Within PET-OMAD-S+D3(BJ) (machine-learned potential), Hg₅Se₂Te₃ [I4̄m2] is found to have a conventional cell volume of 622.4 Å³ and a number of formula units Z of 2.